Calculated properties

BeAg2GeO4 [I-4, No. 82]
functional: r2SCAN
unit cell volume (Z = 2): 188.3 Å³
volume per atom: 11.77 Å³

Rb2Sn3O7 [Pnma, No. 62]
functional: r2SCAN
cell volume (48 atoms): 710.9 Å³
volume per atom: 14.81 Å³

BaMnCl6 [R-3, No. 148]
functional: PBE
volume of the conventional unit cell (hexagonal axes, 24 atoms): 642.5 Å³

FeNiSe [P-3m1, No. 164]
functional: r²SCAN+D3(BJ)
cell volume (Z = 2): 93.41 Å³

Ca3SiO [P63/mmc, No. 194]
functional: HSE06
cell volume (20 atoms): 419.8 Å³

rubidium niobate [Fd-3m, No. 227]
functional: r2SCAN
conventional cell volume (Z = 16): 1227 Å³

La2Ir2Ga [C2/c, No. 15]
functional: r2SCAN
unit-cell volume: 444.2 Å³
number of atoms in the cell: 20
volume per atom: 22.21 Å³

Pd(NO3)2 [P21/c]
functional: r²SCAN+rVV10
unit cell volume (18 atoms): 211.0 Å³

Ru2Co4NiPtAl8 [I4/mmm, No. 139]
functional: HSE06
volume of the conventional unit cell: 390.7 Å³
number of atoms in the cell: 32

GeSiO4 [P-421m, No. 113]
functional: PET-OMat-S (machine-learned potential)
unit-cell volume: 106.4 Å³
number of formula units Z: 2

Mg2NaInSe4 [Cm, No. 8]
functional: SG4
cell volume V: 434.0 Å³
number of formula units Z: 2
volume per atom: 27.13 Å³

Ag5Zn2 [P-1, No. 2]
functional: r2SCAN
cell volume V: 114.8 Å³
number of atoms in the cell: 7
volume per atom: 16.40 Å³

chalcopyrite copper indium telluride
functional: HSE06
conventional cell volume: 489.4 Å³
number of atoms in the cell: 16
volume per atom: 30.59 Å³

RbBaP [F-43m, No. 216]
functional: vdW-DF-cx
unit cell volume: 454.8 Å³
number of atoms in the cell: 12

NbPt2Al5 [I4/mmm]
functional: MACE-MPA-0 (machine-learned potential)
unit-cell volume (Z = 2): 243.3 Å³

LaIr2B2N [I4/mmm, No. 139]
functional: r²SCAN-L
volume of the conventional unit cell: 155.3 Å³
number of atoms in the cell: 12

CuIrS2 [P21/m, No. 11]
functional: r2SCAN
unit cell volume (8 atoms): 147.0 Å³

1T-TiS2 [P-3m1]
functional: rev-vdW-DF2
volume of the unit cell (3 atoms): 56.43 Å³
volume per atom: 18.81 Å³

NiPtCo2Al8 [P422]
functional: r2SCAN
volume of the conventional unit cell: 172.5 Å³
number of atoms in the cell: 12

HgCdS2 [P3m1, No. 156]
functional: PET-OMat-S (machine-learned potential)
cell volume V: 106.4 Å³
number of atoms in the cell: 4

Fe2Pd8Sb [C2/m, No. 12]
functional: PET-OMat-S (machine-learned potential)
unit-cell volume (Z = 2): 338.2 Å³

C11H10CrO3 [P21/m, No. 11]
functional: r²SCAN+rVV10
unit cell volume: 494.5 Å³
number of formula units Z: 2

TaRuCoMg [F-43m, No. 216]
functional: r2SCAN
volume of the unit cell (Z = 4): 227.5 Å³

W4SeTe7 [Pm]
functional: r²SCAN+rVV10
unit cell volume (12 atoms): 302.8 Å³

LiSc4GeTe4 [I4/m, No. 87]
functional: r²SCAN+rVV10
volume of the conventional unit cell: 492.8 Å³
number of formula units Z: 2

α-CsCrI3 [P63/mmc]
functional: r2SCAN
conventional cell volume (10 atoms): 399.3 Å³

Hg3ZnS4 [Amm2, No. 38]
functional: PBEsol
volume of the conventional unit cell: 381.2 Å³
number of formula units Z: 2

2H-barium cobaltite
functional: PBEsol
volume of the unit cell: 128.9 Å³
number of formula units Z: 2

Au3Hg2In3Te8 [P-4]
functional: r2SCAN
unit cell volume (16 atoms): 542.6 Å³

Ti4PdCu [P4/mmm, No. 123]
functional: OFR2
unit cell volume (6 atoms): 92.22 Å³

Y4SbP3 [Pm-3m]
functional: PBEsol
unit cell volume: 189.9 Å³
number of atoms in the cell: 8

Nb2RhAu2 [Immm]
functional: r2SCAN
unit cell volume (10 atoms): 166.0 Å³